DFT results

PET-OMAD-S (machine-learned potential) run on CdHg2Be2Te5 (space group R3m) finished: lowest zone-center optical phonon frequency (negative if imaginary) = 12.80 1/cm